Calculated properties

Calculations on the Al3MnTi4(110) surface (space group P4/mmm, No. 123) with GGA-PBEsol yield a surface energy of 1.96 J/m².